| crystal | space group | method | unit cell volume [Å³] | number of formula units Z |
|---|---|---|---|---|
| orthorhombic La₃SbAs₂ | Immm, no. 71 | HISS | 376.7 | 2 |